DFT results

Calculations on B2 RuGa (Pm-3m) with r2SCAN-L yield a unit cell volume of 27.48 Å³ and a number of atoms in the cell of 2. With GGA-PBE, we obtain for hcp Co (P6_3/mmc) a unit cell volume of 21.66 Å³ and a number of atoms in the cell of 2.